{"compound": "La₂LuO₄I", "space_group": "P4/mmm", "method": "r²SCAN+rVV10", "unit cell volume [Å³]": 153.4, "number of atoms in the cell": 8}
{"compound": "GdHgTl", "space_group": "P6₃/mmc", "method": "DFT (PBE)", "unit cell volume (6 atoms) [Å³]": 159.1, "volume per atom [Å³]": 26.52}